We ran r2SCAN meta-GGA on hexagonal CsNdS2 (P63/mmc) (remark: 4f moments left out) and found that its total magnetic moment per formula unit is 0.00 μB.

When tetragonal MgGe2Se5 (I4/mmm) is calculated with r²SCAN+rVV10, the total magnetic moment per formula unit is 0.00 μB.